DFT results

Within r2SCAN+rVV10, a neutral Te monovacancy (V_Te) in AlZn₂AgTe₄ (I4̄2m) (Te-rich conditions) is found to have a formation energy before relaxation of 4.22 eV and a change in total magnetic moment of 0.0 μ_B.
AlCuS₂(010) (Pna2₁) was studied in DFT-r2SCAN, where its surface energy per unit area equals 0.6 J/m².
Within r2SCAN+rVV10, Sn₂KBr₅(101) (I4/mcm) is found to have a ΔE_ads(H₂O) with the XC functional of this run of -0.72 eV.
The (101) surface of AgCuCdSiSe4 (I-4) (ending in half a plane of Cd over Se, from the bulk band edges) was studied in DFT-HSE06, where its surface electron affinity χ equals 4.3 eV.
SnSbBS₄ (P2₁) was studied in DFT-r2SCAN, where its NLO coefficient d_powder equals 4.20 pm/V, its largest nonlinear optical coefficient d with fundamental and second harmonic polarised in the same direction equals 7.54 pm/V and its Miller's delta equals 0.018 pm/V.
ZnMnSrAs (P4/nmm) was studied in DFT-PBEsol, where its incompressibility equals 57 GPa.
Within r2SCAN+U+rVV10, MnBaRb₂I₆ (R3̄) is found to have a Ba quadrupolar coupling constant CQ (absolute value) of 21.7 MHz, a highest pure quadrupole resonance frequency of barium of 10.8 MHz, an electric field gradient (EFG) Vzz at manganese nuclei of 0.28 ×10²¹ V/m², a Mn-site field-gradient asymmetry parameter of 0.00, a Mn quadrupolar coupling constant CQ (absolute value) of 2.23 MHz and a highest pure quadrupole resonance frequency of manganese of 0.669 MHz.
Within DFT-r2SCAN, Sn₃Ta₁₂Sb (Pmmm) is found to have an ε2^inter(0.5 eV) of 58, an ε2^inter(0.75 eV) of 41, an ε2^inter(1 eV) of 27, an ε2^inter(1.25 eV) of 25, an ε2^inter(1.5 eV) of 29 and an ε2^inter(2 eV) of 26.
As₂S₂Se (R3̄m) ((0001) plane strained biaxially by -0.75%) was studied in SOGGA, where its mh* (harmonic average over directions) equals 0.544 m0.
calcite-type InBO₃(101̄4) (R3̄c) was studied in DFT-r2SCAN, where its surface energy per unit area equals 0.9 J/m².
Within r2SCAN+rVV10, C13H12N4O9S (P-1) is found to have a ⟨q_Bader⟩(C) of 0.25 e, a ⟨q_Bader⟩(H) of 0.33 e, a ⟨q_Bader⟩(O) of -0.94 e, a ⟨q_Bader⟩(N) of -0.49 e and a ⟨q_Bader⟩(S) of 3.21 e.
Within DFT-r2SCAN, HfAg₂S₃ (Cmce) is found to have a mean vibrational wavenumber of the Ag sublattice of 71 cm⁻¹, a mean vibrational wavenumber of the Hf sublattice of 100 cm⁻¹ and a mean vibrational wavenumber of the S sublattice of 241 cm⁻¹.
C4H8N3O4As (P1) (at 1 GPa) was studied in DFT (LDA) (remark: doubtful), where its electron effective mass equals 4.30 m0.
Within PET-OMat-S (machine-learned potential), SnAl₄C₂Se (P6̄m2) is found to have a Voigt–Reuss–Hill shear modulus of 56.23 GPa, a Hill-averaged Young's modulus of 145.9 GPa, a C11 of 262.9 GPa, a C12 of 80.19 GPa, a C13 of 30.69 GPa and a C33 of 274.8 GPa.
Within r2SCAN+U, NiP₂O₇ (P2₁) is found to have a C11 of 196 GPa, a C12 of 55.0 GPa, a C13 of 58.0 GPa, a C22 of 135 GPa, a C23 of 72.0 GPa and a C33 of 139 GPa.
Mo₂VBaO₈ (P3̄m1) was studied in r2SCAN with spin–orbit coupling, where its orbital moment μL of V for spins parallel to the c axis equals -0.046 μ_B, its orbital moment μL of Mo for spins parallel to the c axis equals -0.008 μ_B, its orbital moment of V for a-axis magnetisation equals -0.032 μ_B and its orbital moment of Mo for a-axis magnetisation equals -0.007 μ_B.